First-principles data

| Compound | Space group | Functional | Remark | Total spin moment per formula unit [μB] |
|---|---|---|---|---|
| orthorhombic RuMnO4 | #65 | r2SCAN+U | - | 1.04 |
| monoclinic SnInAu5Co | #6 | r²SCAN | another spin order may be lower | 1.92 |
| Fe2PtAl | P4/mmm | r²SCAN | - | 5.46 |
| Fe3GaO6 | C2/m | r2SCAN+U | - | 0.00 |
| Ge2Se3 | Pnma | r2SCAN+rVV10 | - | 0.00 |
| monoclinic TcMnF6 | #13 | r2SCAN+U | - | 0.00 |
| hexagonal BiMgLi | #186 | r2SCAN+rVV10 | - | 0.00 |
| rhombohedral AlZr | #166 | r²SCAN | - | 0.00 |
| tetragonal Ca5GeSi2 | #140 | r²SCAN | - | 0.00 |
| monoclinic CoMg4 | #15 | LDA+SOC | another spin order may be lower | 0.76 |
| tetragonal IrY2O5 | #115 | r²SCAN | the magnetic order is undecided | 1.00 |
| orthorhombic AuNa5O3 | #72 | r²SCAN | - | 0.00 |
| Cu(NO3)2 | Pmn21 | r2SCAN+U | - | 0.00 |
| Gd2TaNbO8 | P2 | r²SCAN | another spin order may be lower | 14.00 |
| monoclinic In2Cd4Li7P7 | #8 | r²SCAN | - | 0.00 |
| monoclinic NiCs3O3 | #14 | r2SCAN+U | the magnetic order is undecided | 3.00 |
| cubic perovskite strontium cobaltite | - | r²SCAN | - | 3.02 |
| orthorhombic Mg3B2MnO8 | #26 | PBE+U | another spin order may be lower | 3.00 |
| CsHgBi | P3121 | GGA-PBE | - | 0.00 |
| BaSbCl | P4/nmm | r²SCAN | - | 0.00 |
| orthorhombic CuKS | #63 | r2SCAN+rVV10 | - | 0.00 |
| cubic Tl4Pt3Gd4 | #215 | r²SCAN | - | 31.94 |
| Ra6PuO8 | Fm-3m | r2SCAN+U | - | 4.00 |
| rhombohedral Be10W2C7 | #160 | r2SCAN+rVV10 | - | 0.00 |
| A15 triniobium aluminide | - | rev-vdW-DF2 | - | 0.00 |
| tetragonal MnFr4Cl6 | #83 | r2SCAN+U+rVV10 | - | 0.00 |
| monoclinic OsMnSi2 | #4 | r²SCAN | another spin order may be lower | 2.39 |
| monoclinic NpPa2Na3Te6 | #12 | r2SCAN+rVV10 | - | 0.00 |
| NaMn2GaO4 | Pc | r²SCAN | - | 0.00 |
| C15 Fe2Y | - | revTPSS | - | 3.28 |
| orthorhombic FeGe2As | #24 | r²SCAN | - | 0.00 |
| rhombohedral SrBaO2 | #166 | r2SCAN+rVV10 | - | 0.00 |